Ni4AgCuSb2 (Pm) | DFT (PBEsol) | cell volume V 110.4 Å³ | number of formula units Z 1 | volume per atom 13.80 Å³
LaPd2As2 (P4/mmm) | PBE+U | cell volume V 100.9 Å³ | number of formula units Z 1
AuAsO₄ (I-4, tetragonal) | MACE-MPA-0 (machine-learned potential) | cell volume V 176.7 Å³ | number of atoms in the cell 12 | volume per atom 14.73 Å³
NbZr₃C₄ (R-3m, rhombohedral) | MACE-MPA-0 (machine-learned potential) | cell volume V (hexagonal axes) 305.3 Å³ | number of atoms in the cell 24
V₄SiC₂ (Cmcm, orthorhombic) | DFT (r2SCAN) | cell volume V 303.8 Å³ | number of atoms in the cell 28 | volume per atom 10.85 Å³
MgCoPb (P4/nmm) | hybrid DFT (HSE06) | cell volume V 112.3 Å³ | number of formula units Z 2 | volume per atom 18.72 Å³
In₅N₂As₃ (Imm2, orthorhombic) | DFT (r2SCAN) | cell volume V (20 atoms) 449.6 Å³
FeScH₃ (Cmcm, orthorhombic) | DFT (r2SCAN) | cell volume V 157.4 Å³ | number of formula units Z 4